Calculated properties

aluminum nitride AlN, nearest-neighbor Y_Al–N_i pair / HSE06 / acceptor level (0/-) above E_v: 2.62 eV / acceptor level (0/-) below E_c: 2.98 eV / transition level (-/3-) above E_v: 4.83 eV / transition level (-/3-) below E_c: 0.77 eV
Zn4BeS5 in I-4m2, Be vacancy / r2SCAN with HSE06 band edges / double acceptor level (-/2-) above E_v: 1.21 eV / double acceptor level (-/2-) below E_c: 2.54 eV
thortveitite (Sc2Si2O7) in C2/m, Si vacancy / HSE06 (remark: further charges may be stable) / double donor level (2+/+) above E_v: 1.64 eV / double donor level (2+/+) below E_c: 4.75 eV / donor level (+/0) above E_v: 2.20 eV / donor level (+/0) below E_c: 4.18 eV / transition level (0/2-) above E_v: 3.23 eV / transition level (0/2-) below E_c: 3.16 eV
trigonal strontium calcium phosphide SrCa2P2 in P-3m1, P_i / HSE06 (remark: further charges may be stable) / transition level (-/3-) above E_v: 2.06 eV / transition level (-/3-) below E_c: 0.26 eV
scheelite-type YVO4, Cl_O / r2SCAN with HSE06 band edges (remark: further charges may be stable) / donor level (+/0) above E_v: 2.92 eV / donor level (+/0) below E_c: 1.47 eV
SnF4 in I4/mmm, F vacancy, site 4e at 0 0 0.25 / r2SCAN+rVV10 with HSE06 band edges / donor level (+/0) above E_v: 4.39 eV / donor level (+/0) below E_c: 1.28 eV / acceptor level (0/-) above E_v: 4.59 eV / acceptor level (0/-) below E_c: 1.08 eV
hexagonal Ga2S3 in P61, interstitial H / r2SCAN with HSE06 band edges / transition level (+/-) above E_v: 2.03 eV / transition level (+/-) below E_c: 0.90 eV
orthorhombic CdSiAsP in I212121, V_As / DD-RSH-CAM (remark: further charges may be stable) / transition level (3+/+) above E_v: 0.15 eV / transition level (3+/+) below E_c: 1.69 eV / donor level (+/0) above E_v: 0.59 eV / donor level (+/0) below E_c: 1.25 eV / acceptor level (0/-) above E_v: 0.85 eV / acceptor level (0/-) below E_c: 0.99 eV